DFT results

V2W2O11 in P-1 by DFT-r2SCAN → cell volume 389.1 Å³, number of atoms in the cell 30, volume per atom 12.97 Å³
C13H19N3O5 in P21 by r2SCAN+rVV10 → cell volume V (80 atoms) 662.4 Å³, volume per atom 8.280 Å³
Ag2CuSbSe4 in I-42m by DFT-r2SCAN → unit cell volume 412.4 Å³, number of formula units Z 2, volume per atom 25.77 Å³
Rh3Te4 in C2/m by DFT-PBEsol → unit-cell volume (14 atoms) 299.9 Å³, volume per atom 21.42 Å³
Sc6ZrIn in P4/mmm by DFT-r2SCAN → cell volume (8 atoms) 190.6 Å³
LaGe3 in R-3m by DFT-r2SCAN → volume of the unit cell (hexagonal axes, Z = 9) 790.6 Å³
CrTi2TaN4 in P2/m by SevenNet-0 (machine-learned potential) → unit cell volume 78.10 Å³, number of atoms in the cell 8
Na5H7Se4O18 in P-1 by DFT-r2SCAN → unit cell volume 399.5 Å³, number of atoms in the cell 34
RbLi5Se3 in P-3m1 by DFT-r2SCAN → unit cell volume (18 atoms) 398.3 Å³
Hf3ZrCN2 in I4mm by SG4 → volume of the unit cell (Z = 2) 187.5 Å³
TaSi3C2Ge2 in Cm by PET-OMAD-S (machine-learned potential) → unit cell volume (16 atoms) 226.7 Å³
V2Ru2C in P63/mmc by DFT-r2SCAN → unit cell volume (Z = 2) 118.4 Å³
GaAl3P3As in Pmm2 by PET-OMAD-S (machine-learned potential) → cell volume V 167.6 Å³, number of atoms in the cell 8
TlPo in Fm-3m by DFT-PBEsol → cell volume V 266.7 Å³, number of atoms in the cell 8
Sb in P63/mmc by DFT-PBEsol → unit cell volume 51.95 Å³, number of atoms in the cell 2
Al3GaS4Te2 in Cm by DFT (LDA) → unit cell volume 482.9 Å³, number of formula units Z 2, volume per atom 24.14 Å³
In3AlNAs3 in R3m by DFT-PBEsol → unit-cell volume (hexagonal axes) 563.4 Å³, number of formula units Z 3
Ca6HfS8 in Fm-3m by DFT (LDA) → unit cell volume (60 atoms) 1351 Å³, volume per atom 22.51 Å³
La4BiNS2 in Cmcm by r2SCAN+rVV10 → volume of the unit cell 876.8 Å³, number of formula units Z 4
Pb3Ru2O7 in I4/mmm by DFT-PBEsol → unit cell volume (Z = 2) 314.1 Å³
Mg7CdAl8O8N8 in P1 by DFT-HSE06 → conventional cell volume (32 atoms) 361.3 Å³
Pb4S2SeTe in P4mm by LAK → volume of the unit cell 259.9 Å³, number of formula units Z 1, volume per atom 32.49 Å³
AuCu5 in P2/m by EAM (force field) → unit-cell volume 74.99 Å³, number of atoms in the cell 6
AlGaP2 in Pmm2 by GFN1-xTB (tight binding) → unit cell volume 263.3 Å³, number of formula units Z 3
BaGaH5 in R32 by DFT-PBE → unit-cell volume (hexagonal axes, 21 atoms) 267.5 Å³
Al2GeSe in P-4m2 by r2SCAN+rVV10 → volume of the conventional unit cell 94.16 Å³, number of formula units Z 1
Hg3Se2Te in Cm by DFT-PBEsol → volume of the unit cell (12 atoms) 368.2 Å³
YVGe3 in P63/mmc by DFT-PBE → unit cell volume 185.0 Å³, number of formula units Z 2
Pt2AuZn in Pmm2 by DFT-PBEsol → unit cell volume (4 atoms) 60.54 Å³
ScTaPd2Si2 in R3m by DFT-PBE → cell volume (hexagonal axes) 324.3 Å³, number of atoms in the cell 18, volume per atom 18.01 Å³
Rb2PdSSe in Cmc21 by DFT-HSE06 → unit-cell volume (Z = 4) 581.4 Å³
wurtzite InN in P63mc by PET-OMAD-S (machine-learned potential) → cell volume V 62.13 Å³, number of formula units Z 2